Calculated properties

HSE06 + SOC gives electron carriers in TiSnO₄ [Cm] a largest ratio of power factor to scattering time at 300 K of 4.4 ×10¹⁰ W/(m K² s), a largest ratio of power factor to scattering time at 600 K of 12 ×10¹⁰ W/(m K² s) and a largest ratio of power factor to scattering time at 900 K of 17 ×10¹⁰ W/(m K² s).
HSE06 + SOC predicts that electron carriers in IrSbSe₄ [C2/m] has a largest ratio of power factor to scattering time at 300 K of 27 ×10¹⁰ W/(m K² s), a largest ratio of power factor to scattering time at 600 K of 52 ×10¹⁰ W/(m K² s) and a largest ratio of power factor to scattering time at 900 K of 66 ×10¹⁰ W/(m K² s).
r²SCAN + SOC predicts that valence-band holes in SrY₂Si₃O₁₀ [P1̄] (remark: The holes are so heavy that they may hop rather than move in bands, which the calculation assumes) has a largest ratio of power factor to scattering time at 300 K of 5.6 ×10¹⁰ W/(m K² s), a largest ratio of power factor to scattering time at 600 K of 6.9 ×10¹⁰ W/(m K² s) and a largest ratio of power factor to scattering time at 900 K of 7.5 ×10¹⁰ W/(m K² s).
HSE06 + SOC gives valence-band holes in Sn₆SiO₈ [F4̄3m] a largest ratio of power factor to scattering time at 300 K of 27 ×10¹⁰ W/(m K² s), a largest ratio of power factor to scattering time at 600 K of 41 ×10¹⁰ W/(m K² s) and a largest ratio of power factor to scattering time at 900 K of 45 ×10¹⁰ W/(m K² s).
HSE06 + SOC predicts that valence-band holes in CaMoO₄ (calcium molybdate) [I4₁/amd] (remark: The holes are so heavy that they may hop rather than move in bands, which the calculation assumes) has a largest ratio of power factor to scattering time at 300 K of 19 ×10¹⁰ W/(m K² s), a largest ratio of power factor to scattering time at 600 K of 36 ×10¹⁰ W/(m K² s) and a largest ratio of power factor to scattering time at 900 K of 41 ×10¹⁰ W/(m K² s).
HSE06 + SOC predicts that electron carriers in ilmenite magnesium metastannate has a largest ratio of power factor to scattering time at 300 K of 2.3 ×10¹⁰ W/(m K² s), a largest ratio of power factor to scattering time at 600 K of 6.4 ×10¹⁰ W/(m K² s) and a largest ratio of power factor to scattering time at 900 K of 12 ×10¹⁰ W/(m K² s).
HSE06 + SOC predicts that electron carriers in Ca₆GeO₈ [Fm3̄m] has a largest ratio of power factor to scattering time at 300 K of 2.7 ×10¹⁰ W/(m K² s), a largest ratio of power factor to scattering time at 600 K of 7.5 ×10¹⁰ W/(m K² s) and a largest ratio of power factor to scattering time at 900 K of 14 ×10¹⁰ W/(m K² s).
r²SCAN + SOC predicts that electron carriers in Cs₂NaInF₆ [Fm3̄m] has a largest ratio of power factor to scattering time at 300 K of 3.1 ×10¹⁰ W/(m K² s), a largest ratio of power factor to scattering time at 600 K of 8.5 ×10¹⁰ W/(m K² s) and a largest ratio of power factor to scattering time at 900 K of 15 ×10¹⁰ W/(m K² s).
HSE06 + SOC predicts that electron carriers in InSiTe [R3̄m] has a (PF/τ)_max (300 K, abs(S) ≥ 100 μV/K) of 4.9 ×10¹⁰ W/(m K² s).
r²SCAN + SOC predicts that electron carriers in Ba₂Y₂O₅ [C2/m] has a largest ratio of power factor to scattering time at 300 K of 7.2 ×10¹⁰ W/(m K² s), a largest ratio of power factor to scattering time at 600 K of 20 ×10¹⁰ W/(m K² s) and a largest ratio of power factor to scattering time at 900 K of 35 ×10¹⁰ W/(m K² s).
r²SCAN + SOC gives electron carriers in RbCu₂VS₄ [Ama2] (remark: The undoped crystal's own electrons and holes change the coefficient by 10 μV/K or more up to 10¹⁹ per cm³ at 900 K, and the second set's often at heavier doping and lower temperature too. Those values hang on the gap, and on giving electrons and holes the same relaxation time. r2SCAN usually makes a gap too narrow; The electrons are so heavy that they may hop rather than move in bands, which the calculation assumes) a largest ratio of power factor to scattering time at 300 K of 10 ×10¹⁰ W/(m K² s), a largest ratio of power factor to scattering time at 600 K of 15 ×10¹⁰ W/(m K² s) and a largest ratio of power factor to scattering time at 900 K of 16 ×10¹⁰ W/(m K² s).
r²SCAN + SOC gives holes in Ba2P7Cl [P21/m] a largest ratio of power factor to scattering time at 300 K of 13 ×10¹⁰ W/(m K² s), a largest ratio of power factor to scattering time at 600 K of 29 ×10¹⁰ W/(m K² s) and a largest ratio of power factor to scattering time at 900 K of 36 ×10¹⁰ W/(m K² s).